Within GGA-PBE, PdPtNi2 in P4mm, tetragonal (remark: another spin order may be lower) is found to have a net moment of 1.89 μB/formula unit. TiAs2O5 in Pbcn, orthorhombic was studied in HSE, where its net moment equals 0.00 μB/formula unit. Zr4MnAl7 in Amm2, orthorhombic was studied in GGA-PBEsol (remark: another spin order may be lower), where its net moment equals 2.25 μB/formula unit. Within r²SCAN, LaYSiO4Te in Pbcm, orthorhombic is found to have a net moment of 0.00 μB/formula unit. Mn2PdRhTe2 in P-4m2, tetragonal was studied in r²SCAN, where its net moment equals 9.08 μB/formula unit. Within r²SCAN, SrCoGe2O6 in C2/c (remark: other calculations of this phase find no net moment) is found to have a net moment of 3.0 μB/formula unit. Si2BAs in I-42d, tetragonal was studied in r²SCAN, where its net moment equals 0.00 μB/formula unit. LiZn2Al in Pmmn was studied in r²SCAN, where its net moment equals 0.00 μB/formula unit.